Simulation summary

Q: What does DFT-r2SCAN give for the lithium magnesium titanium oxide Li2MgTiO4 (No. 5)?
A: The net magnetic moment is 0.00 μB/formula unit.

Task: estimate the r2SCAN+rVV10 result for CeCoPN (P4/nmm).
Answer: net moment m per formula unit 0.00 μB

Q: What does DFT-r2SCAN give for Mn4C2AsCl (P-6m2) (remark: another spin order may be lower)?
A: The total magnetic moment is 10.88 μB/formula unit.

Q: What does DFT-r2SCAN give for YTiInAl intermetallic (No. 99) (remark: not the ground state)?
A: The net magnetic moment is 1.04 μB/formula unit.

Task: estimate the r2SCAN+rVV10 result for the silver niobium fluoride AgNb2F12 (No. 2).
Answer: total spin moment 1.00 μB per formula unit

Q: What does DFT-PBEsol give for CrO2 (Pbcn)?
A: The total spin moment per formula unit is 2.00 μB.

Task: estimate the r2SCAN+rVV10 result for the lithium strontium nitride LiSrN (No. 129).
Answer: net magnetic moment 0.00 μB/formula unit

Task: estimate the DFT-r2SCAN result for the neodymium beryllium oxide Nd2Be2O5 (No. 15) (remark: 4f moments left out).
Answer: net moment m per formula unit 0.00 μB

Q: What does r2SCAN+rVV10 give for Ca6AuN (C2/m)?
A: The net magnetic moment is 0.52 μB/formula unit.

Task: estimate the DFT-r2SCAN result for MgSb2O6 (C2/m).
Answer: net moment 0.00 μB/formula unit

Task: estimate the PW91 result for CoPdNi2 (P2/m) (remark: another spin order may be lower).
Answer: total spin moment 3.41 μB/formula unit

Task: estimate the DFT-r2SCAN result for the cerium nickel carbide CeNiC2 (No. 9).
Answer: magnetic moment per formula unit 1.09 μB

Task: estimate the DFT-r2SCAN result for the lithium niobium nitride LiNb2N3 (No. 71).
Answer: total spin moment 0.00 μB/formula unit

Task: estimate the vdW-DF-cx result for CoCu2 (I4/mmm) (remark: another spin order may be lower).
Answer: magnetic moment 1.55 μB/formula unit

Task: estimate the DFT-r2SCAN result for Na6Sr18ScRu5O36 (No. 147) (remark: the magnetic order is undecided).
Answer: total spin moment 13.00 μB per formula unit

Task: estimate the r2SCAN+rVV10 result for the magnesium scandium telluride MgSc2Te4 (No. 12).
Answer: net moment 0.00 μB/formula unit

Q: What does r2SCAN+U give for the zinc nickel iron oxide ZnNi7Fe16O32 (No. 1)?
A: The total magnetic moment per formula unit is 24.00 μB.

Task: estimate the DFT-HSE06 result for HgSiO3 (No. 148).
Answer: total spin moment 0.00 μB/formula unit

Task: estimate the LAK result for double perovskite Ba2FeMoO6.
Answer: net moment 4.0 μB/formula unit

Task: estimate the DFT-r2SCAN result for YInTeO6 (No. 150).
Answer: total magnetic moment per formula unit 0.00 μB

Q: What does DFT-HSE06 give for the magnesium cobalt oxide MgCoO2 (No. 8) (remark: not the ground state)?
A: The magnetic moment is 3.0 μB per formula unit.

Q: What does r2SCAN+rVV10 give for the niobium phosphide Nb3P4 (No. 166)?
A: The total spin moment is 0.00 μB per formula unit.

Task: estimate the r2SCAN+U result for CoF3 (I41/a).
Answer: net moment m per formula unit 0.00 μB

Q: What does DFT-r2SCAN give for the cesium aluminum titanium oxide CsAlTiO4 (No. 44)?
A: The magnetic moment is 0.00 μB per formula unit.

Q: What does DFT-r2SCAN give for ZrTiCo2 intermetallic (No. 225)?
A: The total magnetic moment is 1.86 μB/formula unit.

Task: estimate the DFT-HSE06 result for Ruddlesden-Popper Sr3Fe2O6 (I4/mmm).
Answer: total magnetization 0.00 μB per formula unit

Q: What does LAK give for FeCo4 intermetallic (No. 139)?
A: The magnetic moment per formula unit is 9.95 μB.

Task: estimate the DFT-r2SCAN result for Hf6O (R-3).
Answer: net magnetic moment 0.00 μB per formula unit

Task: estimate the DFT-r2SCAN result for the barium molybdenum osmium phosphide BaMoOsP2 (No. 119).
Answer: magnetic moment per formula unit 0.00 μB

Q: What does r2SCAN+rVV10 give for SrGeSe2 (No. 62)?
A: The net magnetic moment is 0.00 μB per formula unit.

Task: estimate the r2SCAN+rVV10 result for the sodium silver neptunium telluride Na3AgNp2Te6 (No. 12).
Answer: magnetic moment 0.00 μB per formula unit

Q: What does MVS give for the vanadium chromium gallium oxide VCr2GaO6 (No. 146) (remark: not the ground state)?
A: The magnetic moment is 8.0 μB/formula unit.